Calculated properties

compound	space group	case	method	result
C6HfSi2Ti3	P3m1	+1.5% biaxial strain parallel to (0001), zero out-of-plane strain	DFT-r2SCAN	strain energy 7.224 meV per atom; mean in-plane normal stress in the tension-positive convention 5.930 GPa
Te8W5	C2/m	uniaxially strained by +0.75% along [001]	PET-OMat-S (machine-learned potential)	strain energy 0.428 meV per atom; axial stress under uniaxial loading (tensile positive) 0.737 GPa
Co9FePt2	P3m1	(11-20) biaxial strain, ε = +2%	EAM (force field)	strain energy 7.197 meV per atom; mean in-plane normal stress in the tension-positive convention 5.005 GPa